Crystal  Symmetry  Theory  Magnetic moment per atom [μB per atom]
TiMo2Sn  P42/mmc  r²SCAN  0.00
black arsenic  -  r²SCAN  0.00
K2O (dipotassium monoxide)  P-62m  r2SCAN+rVV10  0.00
ScRhH2  P4/mmm  r²SCAN  0.00
ZrI2 (zirconium(II) iodide)  P-3m1  r2SCAN+D3  0.00
Cs3La2Cl9  P-3m1  r2SCAN+rVV10  0.00
CsNaCdO2  I-4m2  r²SCAN  0.00
LaOBr3  Cmc21  r2SCAN+rVV10  0.00
CsBrCl  I4/mmm  r2SCAN+rVV10  0.00
Li2ZnSi  P63/mmc  GGA-PBE  0.00
GdRu4Si3B  P4/nmm  GGA-PBE  0.77
ZnVO2S  P4/mmm  LDA  0.08
Ba2Sb  I4/mmm  r²SCAN  0.00
Cs2MgI4  P21/m  r2SCAN+rVV10  0.00
NaCaLaSb2  P21/m  r²SCAN  0.00
Hf3WC4  Cmmm  r²SCAN  0.00